Computed values

| crystal | symmetry | system | theory | result |
|---|---|---|---|---|
| Ag2ScGaSe4 | I-4, no. 82 | - | r2SCAN+rVV10 | bulk over shear modulus 5.48; longitudinal sound speed 3.71 km/s; transverse sound speed 1.42 km/s; mean sound speed 1.61 km/s; Debye temperature 162 K; minimum lattice thermal conductivity 0.42 W/(m K) |
| Sr3Ca4Ag4 | Immm | - | r2SCAN | plasma frequency 3.35 eV; rms Fermi velocity 4.38 ×10⁵ m/s; resistivity times mean free path 21.0 ×10⁻¹⁶ Ω m²; lowest plasma frequency 3.30 eV; highest plasma frequency 3.40 eV; resistivity times mean free path along best axis 20.5 ×10⁻¹⁶ Ω m² |
| CoRh2InB | P4/mmm | - | r2SCAN | electrons per atom (filled shells, Co 3d) 7.7; band centre from the Fermi level (filled shells, Co 3d) -2.34 eV; electrons per atom (filled shells, Rh 4d) 8.3; band centre from the Fermi level (filled shells, Rh 4d) -2.96 eV; electrons per atom (filled shells, In 5s) 1.1; band centre from the Fermi level (filled shells, In 5s) -6.64 eV |
| Mg2Ta2O7 | P-1, no. 2 | (010) surface, film 15.4 angstroms in thickness | HSE06 | surface ionization energy 7.8 eV |